{"compound": "RuSrO3", "space_group": "Imma", "method": "DFT (r2SCAN)", "magnetic moment [μB/formula unit]": 2.00}
{"compound": "PbLi6Si", "space_group": "P3m1", "method": "DFT (PBEsol)", "magnetic moment [μB per formula unit]": 0.00}
{"compound": "CdTlI3", "space_group": "Pnma", "method": "r2SCAN+rVV10", "net moment per formula unit [μB]": 0.00}
{"compound": "SrCaIBr3", "space_group": "P21", "method": "DFT (r2SCAN)", "total magnetic moment [μB per formula unit]": 0.00}
{"compound": "AlFeCu2", "space_group": "P4/mmm", "method": "DFT (r2SCAN)", "total spin moment [μB per formula unit]": 0.00}
{"compound": "ULi3O4", "space_group": "I4/mmm", "method": "r2SCAN+U", "magnetic moment [μB per formula unit]": 0.00}
{"compound": "CuCoVTiCa", "space_group": "Cmcm", "method": "DFT (r2SCAN)", "total spin moment [μB/formula unit]": 0.00}
{"compound": "Nb3ScC3", "space_group": "P42/mnm", "method": "DFT (r2SCAN)", "net moment per formula unit [μB]": 0.00}